DFT results

Crystal  Space group  Theory  Remark  Total moment μ_tot [μB per formula unit]
AuCeBaTeSe2  #63  r2SCAN+rVV10  -  1.00
LaCoPtSi2  I-4m2  GGA-PBE  another spin order may be lower  1.02
Ni7GaAs2  I4/mmm  GGA-PBEsol  -  0.00
SnS  #92  r2SCAN+rVV10  -  0.00
AlFe3Mn8Li4O16  #6  r2SCAN+U  -  25.00
CuPdCo4  #174  GGA-PBEsol  another spin order may be lower  7.08
FeLiAsO4  #43  r2SCAN+U  the magnetic order is undecided  0.00
AlIrTh  #189  r²SCAN  -  0.00
ZnAuCo2Ba4  #187  r²SCAN  another spin order may be lower  3.01
Ni9PtFeMn  #99  r²SCAN  another spin order may be lower  13.36
GaMgBr3  #62  r²SCAN  -  0.00
NiPt5V2Si8  #6  LDA  another spin order may be lower  0.54
VSbO5  #15  r2SCANh  -  0.00
BaSiBi2  P-1  r²SCAN  -  0.00
Cr2LiF6  #102  r²SCAN  -  7.00
NpAcO4  #15  r2SCAN+U  -  2.00